DFT results

Task: estimate the PBEsol result for Al3 As3 Ga1 P1 (Cm) ((010) in-plane biaxial strain of -1%).
Answer: E_strain 2.161 meV/atom and average in-plane stress (tensile positive) -1.572 GPa

Task: estimate the PBEsol result for HP-Bi2O3 (P31c) (-1.6% biaxial strain in the (10-10) plane).
Answer: E_strain 2.762 meV/atom and average in-plane stress (tensile positive) -1.873 GPa

Task: estimate the EAM (force field) result for Co4 Cu1 Ta1 (F-43m) ((001) in-plane biaxial strain of +4.5%).
Answer: E_strain 27.16 meV/atom and average in-plane stress (tensile positive) 7.017 GPa

Q: What does PET-OMat-S+D3(BJ) (machine-learned potential) give for In4BNP4 (R3m) (-3.6% uniaxial strain along [0001], other dimensions held)?
A: The E_strain is 15.78 meV/atom and the uniaxial tensile stress (negative in compression) is -6.991 GPa.

Q: What does PET-OMat-S (machine-learned potential) give for Ge1 Hf2 (I4/mcm) ([100] axis strained uniaxially by +1.5%)?
A: The E_strain is 2.459 meV/atom and the uniaxial tensile stress (negative in compression) is 2.782 GPa.

Q: What does CHGNet 0.3.0 (machine-learned potential) give for Cu7 Pt5 (Cm) ((001) in-plane biaxial strain of +3%)?
A: The E_strain is 7.001 meV/atom and the average in-plane stress (tensile positive) is 2.408 GPa.

Q: What does LDA give for Ag2HgGeS3Te (Cm) (+3% biaxial strain in the (001) plane)?
A: The E_strain is 5.584 meV/atom and the average in-plane stress (tensile positive) is 1.278 GPa.

Q: What does r2SCAN give for Pb1 Se1 Sn1 Te1 (P2₁/m) (+3.6% shear, axes [100] and [010])?
A: The E_strain is 3.664 meV/atom and the tangential stress is 1.039 GPa.

Q: What does PET-MAD-S 1.6 (machine-learned potential) give for C1 Si2 Sn9 (P3m1) (uniaxial [1-100] strain of -2.4%, laterally clamped)?
A: The E_strain is 4.020 meV/atom and the uniaxial tensile stress (negative in compression) is -1.877 GPa.

Q: What does PBEsol give for Li1 Pt1 Sc1 Si1 (F-43m) ((001) in-plane biaxial strain of -2%)?
A: The E_strain is 6.881 meV/atom and the average in-plane stress (tensile positive) is -3.695 GPa.

Q: What does r2SCAN+D3(BJ) give for Ge1 I4 Si3 Te4 (P1) ((010) in-plane biaxial strain of -0.75%)?
A: The E_strain is 0.358 meV/atom and the average in-plane stress (tensile positive) is -0.207 GPa.

Q: What does rVV10 give for F2 Ni1 O2 (P-1) ([010] axis strained uniaxially by -2.4%)?
A: The E_strain is 1.500 meV/atom and the uniaxial tensile stress (negative in compression) is -1.727 GPa.

Task: estimate the rigid-ion Morse (force field) result for MgZnO2 (I-42d) (-0.75% biaxial strain in the (001) plane).
Answer: E_strain 0.298 meV/atom and average in-plane stress (tensile positive) -0.547 GPa

Task: estimate the r2SCAN result for C2 Ge13 Si1 (Cm) (uniaxial [001] strain of -3%, laterally clamped).
Answer: E_strain 9.890 meV/atom and uniaxial tensile stress (negative in compression) -5.591 GPa

Q: What does r2SCAN+rVV10 give for rock-salt InN (Fm-3m) (-1% uniaxial strain along [111])?
A: The E_strain is 1.380 meV/atom and the uniaxial tensile stress (negative in compression) is -3.206 GPa.

Q: What does PET-MAD-S 1.6 (machine-learned potential) give for Mn5 Si3 (P6₃/mcm) (+1% biaxial (0001) strain at constant perpendicular cell length)?
A: The E_strain is 4.182 meV/atom and the average in-plane stress (tensile positive) is 6.017 GPa.

Q: What does GFN1-xTB (tight binding) give for β-Ga2O3 (C2/m) (+2% uniaxial strain along [010])?
A: The E_strain is 1.991 meV/atom and the uniaxial tensile stress (negative in compression) is 2.845 GPa.

Q: What does OFR2 give for Au3 Bi1 In1 (P3m1) (+3% biaxial (0001) strain at constant perpendicular cell length) (remark: doubtful)?
A: The E_strain is 21.14 meV/atom.

Q: What does LDA give for K2NiF4-type Ca2GeO4 (I4/mmm) (+1.5% uniaxial strain along [110])?
A: The E_strain is 1.696 meV/atom and the uniaxial tensile stress (negative in compression) is 3.341 GPa.

Task: estimate the PBEsol result for delafossite AgAlO₂ (R-3m) ([1-100] axis strained uniaxially by -2.4%).
Answer: E_strain 5.680 meV/atom and uniaxial tensile stress (negative in compression) -6.815 GPa

Q: What does BEEF-vdW give for Hg4 Se2 Te5 Zn3 (R3m) (+4.5% shear, axes [1-100] and [0001])?
A: The E_strain is 2.656 meV/atom and the tangential stress is 0.580 GPa.

Task: estimate the r2SCAN+rVV10 result for Co1 Ge1 Ir1 Ti1 (I-4m2) ([001] axis strained uniaxially by -1%).
Answer: E_strain 1.102 meV/atom and uniaxial tensile stress (negative in compression) -2.686 GPa

Task: estimate the PET-OMAD-S (machine-learned potential) result for Pt1 Rh2 Sc3 (P4/mmm) ((001) in-plane biaxial strain of -3%).
Answer: E_strain 9.555 meV/atom and average in-plane stress (tensile positive) -3.434 GPa

Task: estimate the PBEsol result for TlSe-type InGaTe₂ (-3% biaxial (100) strain at constant perpendicular cell length).
Answer: E_strain 15.13 meV/atom and average in-plane stress (tensile positive) -2.931 GPa